DFT results

La6YRh4 (P1, #1) / DFT-r2SCAN / ρλ product along the least favorable axis 38.9 ×10⁻¹⁶ Ω m²
Y2Au4ZnSi3 (P-4m2, #115) / DFT-r2SCAN / ρλ product along the least favorable axis 21.2 ×10⁻¹⁶ Ω m²
LaY2ScIn4 (R-3m, #166) / DFT-r2SCAN / ρλ product along the least favorable axis 22.1 ×10⁻¹⁶ Ω m²
Y3Au2Al9 (Immm, #71) / DFT-r2SCAN / ρλ product along the least favorable axis 53.5 ×10⁻¹⁶ Ω m²